Computed values

Mg3P2 (Ia-3); diffusion Monte Carlo on cohesion (with LDA's fixed nodes, against r²SCAN); cohesive energy correction ΔE_coh from diffusion quantum Monte Carlo: -0.10 eV per atom
BrF5 (I4); diffusion Monte Carlo on cohesion (with LDA's fixed nodes, against r²SCAN+rVV10); cohesive energy correction ΔE_coh from diffusion quantum Monte Carlo: -0.26 eV per atom
Cs2SbBr5 (I4mm); diffusion Monte Carlo on cohesion (with LDA's fixed nodes, against r²SCAN+rVV10); cohesive energy correction ΔE_coh from diffusion quantum Monte Carlo: -0.08 eV per atom
Be9Al2P8 (P-4); diffusion Monte Carlo on cohesion (with LDA's fixed nodes, against r²SCAN); cohesive energy correction ΔE_coh from diffusion quantum Monte Carlo: -0.22 eV per atom
SbSeI (Pnma); diffusion Monte Carlo on cohesion (with LDA's fixed nodes, against r²SCAN+rVV10); cohesive energy correction ΔE_coh from diffusion quantum Monte Carlo: -0.16 eV per atom
NaHF2 (R-3m); diffusion Monte Carlo on cohesion (with LDA's fixed nodes, against r²SCAN+rVV10); cohesive energy correction ΔE_coh from diffusion quantum Monte Carlo: -0.01 eV per atom
RbClF2 (P4/mmm); diffusion Monte Carlo on cohesion (with LDA's fixed nodes, against r²SCAN+rVV10); cohesive energy correction ΔE_coh from diffusion quantum Monte Carlo: -0.16 eV per atom
IO2 (P2_1/c); diffusion Monte Carlo on cohesion (with LDA's fixed nodes, against r²SCAN+rVV10); cohesive energy correction ΔE_coh from diffusion quantum Monte Carlo: -0.41 eV per atom
KBrO3 (R3m); diffusion Monte Carlo on cohesion (with LDA's fixed nodes, against r²SCAN+rVV10); cohesive energy correction ΔE_coh from diffusion quantum Monte Carlo: -0.22 eV per atom
SrAlSiH (P3m1); diffusion Monte Carlo on cohesion (with LDA's fixed nodes, against r²SCAN); cohesive energy correction ΔE_coh from diffusion quantum Monte Carlo: -0.10 eV per atom
(BrF5)(ClF5) (Cm); diffusion Monte Carlo on cohesion (with LDA's fixed nodes, against r²SCAN+rVV10); cohesive energy correction ΔE_coh from diffusion quantum Monte Carlo: -0.27 eV per atom
Na4SrSI4 (P4/nmm); diffusion Monte Carlo on cohesion (with LDA's fixed nodes, against r²SCAN); cohesive energy correction ΔE_coh from diffusion quantum Monte Carlo: 0.07 eV per atom